DFT results

formula, space group, case, method, remark, result
pyrochlore Tm2Ru2O7, -, -, r²SCAN, -, Cv(50 K) 34 J/(mol K); Cv(100 K) 86 J/(mol K); Cv(200 K) 167 J/(mol K); Cv(298 K) 211 J/(mol K); Cv(600 K) 255 J/(mol K); Cv(1000 K) 267 J/(mol K)
cubic VMnCoSi(110) slab, No. 216, 4.0 Å film, PBEsol+DMFT, -, Sommerfeld coefficient 18.312 mJ/(mol K²)
rhombohedral La8SbAs3Te4, No. 166, -, r²SCAN+rVV10, -, E_hull 9 meV per atom; cohesive energy of the solid 5.34 eV/atom; density of states at the Fermi level 0.42 per eV per atom; bare Sommerfeld coefficient 15.7 mJ/(mol K²); density 6.34 g/cm3; formation energy per atom including spin-orbit coupling -1.850 eV/atom
trigonal Sc2Cu6Zn, No. 164, -, r²SCAN, -, E_hull 69 meV per atom; cohesive energy of the solid 3.83 eV/atom; density of states at the Fermi level 0.49 per eV per atom; bare Sommerfeld coefficient 10.26 mJ/(mol K²); density 6.92 g/cm3
orthorhombic FeAl, No. 74, "+3% biaxial strain in the (001) plane, other dimensions held", PBEsol+DMFT, -, Sommerfeld coefficient 37.88 mJ/(mol K²)
EuZnIn, Pnma, -, "r²SCAN, quasi-harmonic to first order, at constant pressure, with the electrons' part, if any", -, heat capacity at constant pressure at 300 K (r2SCAN) 77.1 J/(mol K)
tetragonal Co5Al4, No. 139, -, PBEsol+DMFT, -, Sommerfeld coefficient 53.514 mJ/(mol K²)
amorphous Ge40Ga11Se49, -, -, r²SCAN+rVV10, a learned potential made the glass, S_vib(300 K) 4.71 k_B per atom; energy of zero-point motion 27.0 meV per atom
orthorhombic Ni4Cu9Al11, No. 65, -, r²SCAN, -, E_hull 88 meV per atom; cohesive energy of the solid 4.20 eV/atom; density of states at the Fermi level 0.22 per eV per atom; bare Sommerfeld coefficient 12.7 mJ/(mol K²); density 6.03 g/cm3
orthorhombic YZrCo2Al, No. 44, -, PBEsol+DMFT, -, Sommerfeld coefficient 13.010 mJ/(mol K²)
cubic VMnFeGe, No. 216, -, r²SCAN, -, E_hull 99 meV per atom; cohesive energy of the solid 4.25 eV/atom; density of states at the Fermi level 0.07 per eV per atom; bare Sommerfeld coefficient 0.64 mJ/(mol K²); density 8.52 g/cm3
Cr2C, I4/mcm, -, PBEsol+DMFT, -, Sommerfeld coefficient 7.527 mJ/(mol K²)
orthorhombic Ru3NiAl4, No. 65, -, PBEsol+DMFT, -, Sommerfeld coefficient 9.000 mJ/(mol K²)
Ba3SiO, Pnma, -, r²SCAN+rVV10, -, Cv(50 K) 57.0 J/(mol K); Cv(100 K) 92.0 J/(mol K); Cv(200 K) 114.0 J/(mol K); Cv(298 K) 119.5 J/(mol K); Cv(600 K) 123.5 J/(mol K); Cv(1000 K) 124.0 J/(mol K)
orthorhombic YV5Co3, No. 25, -, "PET-OMat, harmonic, on a structure that the potential relaxed and DFT didn't", -, "first phononic band gap edge ratio from a machine-learned interatomic potential (upper/lower, 1 when there is no gap) 1; zero-point vibrational energy (ZPVE) from a machine-learning interatomic potential 36.0 meV per atom; MLIP vibrational entropy S_vib at 298 K 265.5 J/(mol K)"
monoclinic PtHfO4, No. 10, -, "r²SCAN, quasi-harmonic to first order, at constant pressure, with the electrons' part, if any", -, heat capacity at constant pressure at 300 K (r2SCAN) 111.0 J/(mol K)